First-principles data

* schaurteite (Ca3Ge(SO4)2(OH)6·3H2O): DFT (r2SCAN) vibrational entropy (50 K) 32 J/(mol K), vibrational entropy (100 K) 122 J/(mol K), vibrational entropy (200 K) 318 J/(mol K), vibrational entropy (298 K) 494 J/(mol K), vibrational entropy (600 K) 896 J/(mol K), vibrational entropy (1000 K) 1253 J/(mol K)
* Ru4Mg4Y5 (space group I4/mmm, tetragonal), element: Ru: a learned potential, harmonic, at constant volume, without any electrons' part, on a structure that the potential relaxed and DFT didn't harmonic heat capacity at 298 K by a learned potential 309 J/(mol K)